Calculated properties

| crystal | symmetry | case | method | remark | result |
|---|---|---|---|---|---|
| La2MgCu2 | P4/mbm | - | DFT-r2SCAN | - | phonon cutoff energy 23 meV |
| orthorhombic K₂GeAs₂ | Ibam | free carriers (electrons) | HSE06 + SOC | - | (S²σ/τ)_max at T = 300 K subject to abs(S) ≥ 100 μV/K 11 ×10¹⁰ W/(m K² s) |
| orthorhombic intermetallic CaZn₂ | Imma | - | DFT-r2SCAN | - | RMS atomic displacement (Ca, a axis, 298 K) 0.108 Å; rms displacement of Ca along the b axis at 298 K 0.106 Å; root-mean-square displacement of calcium along the c axis at 298 K 0.109 Å; RMS atomic displacement (Zn, a axis, 298 K) 0.103 Å; rms displacement of Zn along the b axis at 298 K 0.122 Å; root-mean-square displacement of zinc along the c axis at 298 K 0.108 Å |
| monoclinic lanthanum gallium nitride (La₆Ga₂N) | C2/m | - | DFT-r2SCAN | - | average net Bader charge per La atom 0.97 e; average net Bader charge per Ga atom -1.83 e; average net Bader charge per N atom -1.81 e |
| monoclinic copper aluminum tin phosphide (CuAl₂Sn₂P₅) | C2 | - | r2SCAN+rVV10 | - | volume per atom 22 Å3/atom |
| tetragonal intermetallic LaNiPtSn₂ | P4/nmm | - | DFT-r2SCAN | - | ρ × λ (worst axis) 17.6 ×10⁻¹⁶ Ω m² |
| AcPtPuO6 | P-31c | - | DFT-HSE06 | - | computed lowest direct bandgap 2.65 eV |
| Cr3Si-type V₃Pt | - | Hf-for-vanadium substitution (Hf_V), 8.33% Hf substitution | DFT-r2SCAN | - | lattice constant a 4.840 Å; ⟨dNN⟩ (dopant site, 14-fold coordination) 2.856 Å; volumetric strain based on volume per atom 3.612 % |
| Ge(100) contacted by TiRu(110) | - | - | r2SCAN+rVV10 with HSE06 band edges | this method failed a lab check: a barrier's change between two metals on one substrate | electron barrier height 0.612 eV; hole barrier height 0.0592 eV |
| Al₀.₃₁₂₅Ga₀.₆₈₇₅As₀.₈₇₅Sb₀.₁₂₅/AlₓGa₁₋ₓAs (x = 0.75) interface, pseudomorphic on Al₀.₇₅Ga₀.₂₅As(001) | - | - | HSE06 + SOC | - | conduction band lineup (second layer measured from the first layer) 0.008 eV; valence band lineup (first layer measured from the second layer) 0.497 eV; computed band gap Eg of the first layer 1.471 eV; computed band gap Eg of the second layer 1.976 eV |
| Na2ThSnTe4 | P2/m | - | r2SCAN+rVV10 shifted to the HSE06 gap | - | computed optical absorption onset relative to Eg 0.82 eV; direct absorption onset at α = 10 μm⁻¹ 2.28 eV; absorption coefficient at 589 nm from direct transitions 0.57 per μm; photovoltaic efficiency limit of a 0.5 μm film from direct optical transitions 12.9 % |
| YScRh | P-62m | - | DFT-r2SCAN | - | ⟨ε2^inter⟩ (800–2500 nm) 23 |
| vysotskite (PdS) | P42/m | at 300 K | DFT-r2SCAN | - | frequency ω at which the normalized cumulative κL reaches 50% 56 cm⁻¹; frequency ω at which the normalized cumulative κL reaches 90% 108 cm⁻¹ |
| cubic barium hafnium oxide (Ba₆HfO₈) | Fm3̄m | free carriers (electrons) | r2SCAN + SOC | - | absolute Seebeck coefficient S(T = 600 K) at doping level N = 1e+18 cm⁻³ -528 μV K⁻¹; absolute Seebeck coefficient S(T = 600 K) at doping level N = 1e+19 cm⁻³ -332 μV K⁻¹; absolute Seebeck coefficient S(T = 600 K) at doping level N = 1e+20 cm⁻³ -156 μV K⁻¹; absolute Seebeck coefficient S(T = 600 K) at doping level N = 1e+21 cm⁻³ -90 μV K⁻¹ |
| monoclinic potassium protactinium neptunium selenide (K₂PaNpSe₄) | P2/m | - | r2SCAN+rVV10 | - | ρ × λ (worst axis) 218 ×10⁻¹⁶ Ω m²; spin polarisation of the current 100 % |
| tetragonal intermetallic Fe₄Ir | I4/m | - | DFT-r2SCAN | - | volume per atom 12 Å3/atom |